DFT results

We ran DFT (r2SCAN) on La2N2Se (No. 15) and found that its mean La Bader volume is 20.6 Å^3, its mean N Bader volume is 13.3 Å^3 and its mean Se Bader volume is 32.8 Å^3.

When AlGa3Ag (No. 51) is calculated with DFT (r2SCAN), the mean Ag Bader volume is 19.4 Å^3, the mean Ga Bader volume is 19.3 Å^3 and the mean Al Bader volume is 12.7 Å^3.